We ran r2SCAN+U on CsSrFeF6 [Imma] and found that its c-axis hole mass mh,c is 16 m₀, its hole mass along the b-axis is 25 m₀ and its hole eff. mass (a direction) is 43 m₀.

We ran r2SCAN on the (101) surface of inverse spinel CuGa2O4 [Imma] (outermost layer half a plane of Cu, subsurface Ga, from the bulk band edges) and found that its surface ionisation energy is 5.40 eV.